AMSET without the carriers' screening of phonons (r2SCAN's bands fitted to HSE06's, with spin-orbit coupling) gives SiSe in P2₁/c (temperature: 600, bands: hse06, carriers: holes, doping: 19) a fraction of hole scattering due to polar phonons in the pure crystal at 600 K of 86 %, an intrinsic hole–polar-phonon scattering rate at 600 K of 160.0 per ps, a σ (p = 10¹⁹ cm⁻³, 600 K, AMSET) of 19 S/cm and a S (AMSET, p = 10¹⁹ cm⁻³, T = 600 K) of 388 μV K⁻¹.
AMSET without the carriers' screening of phonons (r2SCAN's bands fitted to HSE06's, with spin-orbit coupling) predicts that CdGe₂O₅ in P1̄ has a fraction of hole scattering due to polar phonons in the pure crystal at 600 K of 94 %, a ratio of the maximum p-type power factor along the best axis to the worst-axis power factor at the same carrier concentration (AMSET, 600 K) of 1.9, a peak thermoelectric power factor (PF) for holes along the most favorable axis calculated with AMSET at 600 K of 1.5 μW/(cm K²), a σ (p = 10¹⁹ cm⁻³, 600 K, AMSET) of 0.00 S/cm and a hole mobility at p = 10¹⁹ cm⁻³ and 600 K (AMSET) of 0.0 cm² V⁻¹ s⁻¹.
AMSET without the carriers' screening of phonons (r2SCAN's bands fitted to HSE06's, with spin-orbit coupling) gives 2H-NbLiSe₂ in P6₃/mmc a fraction of hole scattering due to polar phonons in the pure crystal at 600 K of 96 %, a ratio of the maximum p-type power factor along the best axis to the worst-axis power factor at the same carrier concentration (AMSET, 600 K) of 2.9, a peak thermoelectric power factor (PF) for holes along the most favorable axis calculated with AMSET at 600 K of 25.2 μW/(cm K²), a σ (p = 10¹⁹ cm⁻³, 600 K, AMSET) of 83 S/cm and a hole mobility at p = 10¹⁹ cm⁻³ and 600 K (AMSET) of 52 cm² V⁻¹ s⁻¹.